r²SCAN predicts that Mg2RuY2 [I4/mmm] has a ρ (I ∥ a) at 300 K of 14 micro-ohm cm and a resistivity parallel to c at 300 K of 9.4 micro-ohm cm.